Calculated properties

crystal; space group; functional; result
double perovskite La2MgZrO6; -; PBE; "mass density 6.01 g/cm3; formation energy ΔE_cp relative to the most competing phases 17 meV atom⁻¹; crystal binding energy relative to isolated atoms 6.79 eV atom⁻¹"
BaU3Te5; No. 63; PBE; "mass density 8.07 g/cm3; formation energy ΔE_cp relative to the most competing phases 50 meV atom⁻¹; crystal binding energy relative to isolated atoms 4.47 eV atom⁻¹; density of states at the Fermi energy 1.06 per eV per atom"